Calculated properties

YCoGe$_{2}$ (Cmcm, #63) / r2SCAN meta-GGA / net moment 0.00 μB/formula unit
CsBHBr$_{3}$ (P2$_{1}$/c, #14) / HSE06+D3 / magnetic moment 0.00 μB per formula unit
Ba$_{3}$Ru$_{2}$O$_{7}$ (I4/mmm, #139) / r2SCAN meta-GGA (remark: the magnetic order is undecided) / net moment per formula unit 4.14 μB
Ag$_{2}$TaSbO$_{6}$ (Imma, #74) / r2SCAN+rVV10 / total magnetic moment 0.00 μB per formula unit
dicesium disulfide (Immm, #71) / r2SCAN+rVV10 / magnetic moment 0.00 μB/formula unit
Cs$_{2}$TlNiF$_{6}$ (Fm$\bar{3}$m, #225) / DFT (PBEsol) (remark: another spin order may be lower) / total spin moment 1.00 μB/formula unit
Tm3S2 (P-3m1) / r2SCAN meta-GGA (remark: 4f moments left out; the magnetic order is undecided) / total spin moment 0.43 μB/formula unit
Sr$_{2}$FeCuO$_{6}$ (R$\bar{3}$, #148) / r2SCAN+SOC (remark: another spin order may be lower) / total magnetic moment 4.31 μB/formula unit
RuRhCo2 (P3m1) / vdW-DF-cx (remark: another spin order may be lower) / total spin moment 2.90 μB/formula unit
Rb$_{7}$Ce$_{4}$GdS$_{12}$ (P2/m, #10) / r2SCAN+rVV10 (remark: the magnetic order is undecided) / total magnetic moment per formula unit 9.00 μB
KFeCr$_{2}$O$_{8}$ (P$\bar{3}$, #147) / r2SCAN+U / magnetic moment 0.00 μB/formula unit
ScNb4Ge3 (I4/mcm) / r2SCAN meta-GGA (remark: the magnetic order is undecided) / magnetic moment 0.35 μB per formula unit
Na$_{2}$PtSe$_{2}$ (Cmc2$_{1}$, #36) / HSE06+D3 / total magnetization per formula unit 0.00 μB
CsTl2I4 (I4/mmm) / r2SCAN+rVV10 / magnetic moment 0.00 μB/formula unit
NaVCl$_{3}$ (P6$_{3}$/mmc, #194) / HSE06 hybrid DFT (remark: not the ground state) / magnetic moment 3.0 μB/formula unit
ZnSiSb$_{2}$ (R3m, #160) / r2SCAN+D4 / net moment per formula unit 0.00 μB
Sr8Zr2Ta19Fe19Co2Sb21S8 (P3m1) / r2SCAN meta-GGA / total magnetic moment 0.00 μB per formula unit
Cs$_{2}$AuCl$_{4}$ (Cmmm, #65) / r2SCAN+rVV10 / total spin moment per formula unit 0.00 μB
Sr$_{4}$Ir$_{2}$CoPt (Pm, #6) / DFT (PBEsol) (remark: another spin order may be lower) / magnetic moment per formula unit 1.63 μB
γ′-trinickel aluminide (Pm$\bar{3}$m, #221) / r2SCAN meta-GGA / magnetic moment 0.88 μB/formula unit
CuCd2Zn3O6 (R3) / DFT-LDA (remark: another spin order may be lower) / total moment μ$_{tot}$ 1.04 μB per formula unit
TaFeTe$_{2}$ (P3m1, #156) / TASK (remark: another spin order may be lower) / total spin moment 1.00 μB/formula unit
Ba3CaTe2S3 (P63/mcm) / r2SCAN meta-GGA / magnetic moment 0.00 μB per formula unit
NbV$_{2}$O$_{3}$ (P4/mmm, #123) / r2SCAN meta-GGA / total magnetic moment per formula unit 0.00 μB